Calculated properties

When BeGeN2 in Pna2_1, no. 33 is calculated with r2SCAN meta-GGA, the Be-site V_zz is 0.05 ×10²¹ V/m², the (V_xx − V_yy)/V_zz at the Be site is 0.69, the magnitude of e²qQ/h at the Be site is 0.064 MHz, the Be NQR frequency ν_NQR (highest line) is 0.034 MHz, the Ge-site V_zz is -1.65 ×10²¹ V/m² and the (V_xx − V_yy)/V_zz at the Ge site is 0.44.